DFT results

Task: estimate the DFT (r2SCAN) result for indium(III) borate (space group R3).
Answer: net magnetic moment per formula unit 0.00 μB

Q: What does DFT (r2SCAN) give for FePtNi2 (space group R-3m) (remark: another spin order may be lower)?
A: The net moment is 4.61 μB per formula unit.

Q: What does DFT (r2SCAN) give for LiZnAlF6 (space group P-31c)?
A: The magnetic moment per formula unit is 0.00 μB.

Task: estimate the r2SCAN+rVV10 result for ZrSe4 (space group C2/c).
Answer: magnetic moment 0.00 μB per formula unit

Task: estimate the r2SCAN+rVV10 result for KNaMg2H6 (space group Fm-3m).
Answer: magnetic moment 0.00 μB/formula unit

Task: estimate the DFT (r2SCAN) result for Y2MgBe4S (space group R-3m).
Answer: total spin moment 0.00 μB/formula unit

Task: estimate the DFT (r2SCAN) result for boron disulfide (space group Cm).
Answer: net magnetic moment per formula unit 0.00 μB

Task: estimate the DFT (r2SCAN) result for CaAg7Cd4Ge4S16 (space group P1).
Answer: total magnetic moment per formula unit 0.00 μB

Task: estimate the DFT (r2SCAN) result for Gd2Os5Ga9 (space group I4/mmm).
Answer: net moment 0.00 μB/formula unit

Q: What does hybrid DFT (HSE06) give for Ba5Al6O14 (space group Cmc21)?
A: The magnetic moment is 0.00 μB/formula unit.

Q: What does DFT (r2SCAN) give for B2 TiOs (space group Pm-3m)?
A: The total magnetic moment is 0.00 μB/formula unit.

Q: What does r2SCAN+U+rVV10 give for SrFeCl4 (space group I4122)?
A: The net magnetic moment is 0.00 μB per formula unit.

Task: estimate the r2SCAN+rVV10 result for MnRh3Sb4 (space group P-31m).
Answer: net magnetic moment 3.4 μB/formula unit

Task: estimate the v2-sregTM result for Pu4BiN3 (space group Pm-3m) (remark: another spin order may be lower).
Answer: magnetic moment 19.86 μB per formula unit

Task: estimate the DFT (LDA) result for CrMnP2 (space group Pnnm).
Answer: magnetic moment 0.34 μB/formula unit

Task: estimate the DFT (r2SCAN) result for Y2Zn4HfO4S5 (space group P-4m2).
Answer: total magnetic moment per formula unit 0.00 μB

Task: estimate the rVV10 result for VSeCl (space group C2/m).
Answer: total spin moment 0.41 μB per formula unit

Q: What does PBE+D3(BJ) give for CdSnCu2O4 (space group C2)?
A: The total magnetic moment is 0.33 μB/formula unit.

Task: estimate the DFT (r2SCAN) result for YbIr2 (space group Fd-3m).
Answer: net moment 0.00 μB/formula unit

Task: estimate the DFT (PBEsol) result for Pt2Pd2Co3Ni (space group C2/m) (remark: another spin order may be lower).
Answer: total magnetic moment per formula unit 7.81 μB

Task: estimate the r2SCAN+rVV10 result for Sc3AlH (space group Pm-3m).
Answer: total magnetic moment 2.44 μB/formula unit

Task: estimate the hybrid DFT (HSE06) result for Ca2PO3N (space group Pnma).
Answer: total spin moment 0.00 μB per formula unit

Q: What does hybrid DFT (HSE06) give for GeMoO4 (space group C2/m)?
A: The total spin moment is 0.00 μB per formula unit.

Q: What does r2SCAN+rVV10 give for Mg3W4Se8Br6 (space group P312)?
A: The magnetic moment is 0.00 μB per formula unit.

Q: What does GAM give for Pb2YFe3O8 (space group P4/mmm) (remark: another spin order may be lower)?
A: The net magnetic moment is 14.27 μB/formula unit.

Task: estimate the DFT (r2SCAN) result for LiFe2SbO6 (space group Pmn21).
Answer: total spin moment 0.00 μB per formula unit

Q: What does r2SCAN+rVV10 give for Ba2Si (space group Pnma)?
A: The magnetic moment is 0.00 μB per formula unit.

Q: What does r2SCAN+rVV10 give for NaZr2H3O3 (space group R3m)?
A: The magnetic moment is 0.00 μB/formula unit.

Q: What does DFT (r2SCAN) give for Cr2MoRh6Pt3 (space group C2/m) (remark: another spin order may be lower)?
A: The total magnetic moment is 4.89 μB per formula unit.

Task: estimate the DFT (PBEsol) result for MnPt2Ga (space group P4/mmm) (remark: not the ground state).
Answer: net moment per formula unit 4.13 μB

Task: estimate the r2SCAN+rVV10 result for K2Ba3S6 (space group Pmm2).
Answer: total spin moment per formula unit 0.00 μB

Q: What does DFT (r2SCAN) give for BaZn13 (space group Fm-3c)?
A: The net magnetic moment per formula unit is 0.00 μB.